Within r2SCAN+rVV10, C₁₁H₁₂N₂O₃S [P1̄, #2] is found to have a mean Bader charge on carbon atoms of 0.37 e, a mean Bader charge on hydrogen atoms of 0.18 e, a mean Bader charge on oxygen atoms of -1.23 e, a mean Bader charge on nitrogen atoms of -1.30 e and a mean Bader charge on sulfur atoms of -0.04 e.
Within r2SCAN, Mg₁₀Si₃O₁₄F₄ [Pnnm, #58] is found to have a mean Bader charge on magnesium atoms of 1.76 e, a mean Bader charge on silicon atoms of 3.30 e, a mean Bader charge on oxygen atoms of -1.71 e and a mean Bader charge on fluorine atoms of -0.91 e.
Sr₂InGaSe₅ [Cmc2₁, #36] was studied in r2SCAN+rVV10, where its mean Bader charge on strontium atoms equals 1.52 e, its mean Bader charge on indium atoms equals 1.22 e, its mean Bader charge on gallium atoms equals 1.06 e and its mean Bader charge on selenium atoms equals -1.07 e.
Ac2MgMnO6 [Fm-3m] was studied in r2SCAN+U, where its mean Bader charge on magnesium atoms equals 1.75 e, its mean Bader charge on manganese atoms equals 2.00 e, its mean Bader charge on actinium atoms equals 2.28 e and its mean Bader charge on oxygen atoms equals -1.39 e.
CdIn2SnBr6 [P4mm] was studied in r2SCAN+rVV10, where its mean Bader charge on cadmium atoms equals 1.07 e, its mean Bader charge on indium atoms equals 0.77 e, its mean Bader charge on tin atoms equals 1.21 e and its mean Bader charge on bromine atoms equals -0.64 e.
Within r2SCAN, NaTlS₂O₇ [P1̄, #2] is found to have a mean Bader charge on sodium atoms of 0.91 e, a mean Bader charge on thallium atoms of 0.89 e, a mean Bader charge on sulfur atoms of 3.98 e and a mean Bader charge on oxygen atoms of -1.39 e.
Within r2SCAN+rVV10, CsLaZn2Br8 [R-3] is found to have a mean Bader charge on cesium atoms of 0.87 e, a mean Bader charge on lanthanum atoms of 2.04 e, a mean Bader charge on zinc atoms of 1.03 e and a mean Bader charge on bromine atoms of -0.62 e.
Within r2SCAN, Ti₈NiRh₃ [P4/mmm, #123] is found to have a mean Bader charge on nickel atoms of -1.44 e and a mean Bader charge on rhodium atoms of -1.60 e.
BaRhZn₄ [Pmma, #51] was studied in r2SCAN, where its mean Bader charge on barium atoms equals 1.16 e, its mean Bader charge on rhodium atoms equals -0.95 e and its mean Bader charge on zinc atoms equals -0.05 e.
GdCl₄ [C2/m, #12] was studied in r2SCAN+rVV10, where its mean Bader charge on gadolinium atoms equals 2.10 e and its mean Bader charge on chlorine atoms equals -0.53 e.
Within r2SCAN, Y₂IrPt₃Ge₄ [P4̄m2, #115] is found to have a mean Bader charge on yttrium atoms of 1.82 e, a mean Bader charge on iridium atoms of -0.88 e, a mean Bader charge on platinum atoms of -1.28 e and a mean Bader charge on germanium atoms of 0.27 e.
Within r2SCAN, NaBi₃O₄Br₂ [Amm2, #38] is found to have a mean Bader charge on sodium atoms of 0.89 e, a mean Bader charge on bismuth atoms of 1.87 e, a mean Bader charge on oxygen atoms of -1.25 e and a mean Bader charge on bromine atoms of -0.75 e.